DFT results

- NiRhAs4 (P21/c): r²SCAN electrons per atom (filled shells, As 4p) 3.3, band centre from the Fermi level (filled shells, As 4p) -3.26 eV
- RuInGa2 (P-421m, no. 113): r2SCAN+rVV10 energy of formation -0.34 eV per atom
- Sc3NiC4 (Immm, no. 71): r²SCAN reflectance (450 nm) 36 %, reflectance (550 nm) 43 %, reflectance (633 nm) 46 %, reflectance (650 nm) 46 %
- BaBe2N2 (I4/mcm, no. 140): r²SCAN shear modulus 64 GPa, Young's modulus 159 GPa
- CsCa3O (P4mm, no. 99): GGA-PBEsol volume 42.1 Å³ per atom
- D022 TaPt3 (I4/mmm, no. 139): r²SCAN net moment 0.00 μB per atom
- c-Na3SbS4, holes: r2SCAN+SOC highest power factor over relaxation time (300 K) 13 ×10¹⁰ W/(m K² s), highest power factor over relaxation time (600 K) 35 ×10¹⁰ W/(m K² s), highest power factor over relaxation time (900 K) 52 ×10¹⁰ W/(m K² s)
- La7GdO12 (I212121, no. 24), (101) surface, terminated by O over La3O3, from the bulk band edges: HSE surface electron affinity 0.08 eV
- NbPd9Ga2 (P4/mmm, no. 123): r²SCAN mean interband ε2 from 800 to 2500 nm 40
- Rb2NaTa3O9 (P-3m1, no. 164): DD-PBE0 theoretical smallest direct gap 3.813 eV
- BaSrPd4 (F-43m): r²SCAN bulk modulus 85 GPa
- Eu2FeN3 (P-1, no. 2): r²SCAN nearest neighbours (Fe–N) 1.78 Å, nearest neighbours (Eu–N) 2.43 Å
- AgAlSnSe4 (I-4, no. 82): r2SCAN+SOC undoped conductivity over relaxation time (a, 900 K) 0.00072 ×10¹⁸ per Ω m s, undoped conductivity over relaxation time (c, 900 K) 0.00043 ×10¹⁸ per Ω m s
- Na2Tb3Mg2Zr2B8 (P-3m1, no. 164): r2SCAN+rVV10 mean surface energy of the equilibrium shape 0.81 J/m², share of the equilibrium shape on its main form of face 63 %, flatness of the equilibrium shape 3.23, elongation of the equilibrium shape 1, formation energy of a 5 nm particle -0.456 eV per atom
- CoNiRhPt (I-4m2, no. 119): r²SCAN bulk modulus 230 GPa
- Sm2Fe15Co2 (Cm, no. 8), (11-2) surface: r²SCAN surface energy 2.00 J/m²
- Mg2MnIn3S8 (C2/m, no. 12), at 300 K: r²SCAN lattice thermal conductivity within one 100 nm grain (a) 2.1 W/(m K), lattice thermal conductivity within one 100 nm grain (b) 2.7 W/(m K), lattice thermal conductivity within one 100 nm grain (c) 2.3 W/(m K)
- BaNpCl6 (R-3, no. 148): r2SCAN+rVV10 nearest neighbours (Np–Cl) 2.61 Å, nearest neighbours (Ba–Cl) 3.08 Å
- AgScGa (P63/mmc, no. 194): r2SCAN+D3(BJ)-ATM energy of formation -0.37 eV per atom
- KBaCu2Sb2 (P21/c, no. 14): r2SCAN+rVV10 bulk modulus 44 GPa
- Sr24MnNbW6N32 (Cm, no. 8), no spin: r2SCANh energy of formation -1.04 eV per atom
- Cd3ZnBr8 (R-3m, no. 166): r2SCAN+rVV10 theoretical least direct gap 3.51 eV
- AlSnSe (R-3m), holes: HSE06+SOC Seebeck coefficient at 600 K (doping 1e+21 per cm³) 17 μV/K
- hexagonal delafossite ScCuO2, Nb_Cu center, 1 in 8: MACE-MPA-0 (machine-learned potential) substitution energy 1.08 eV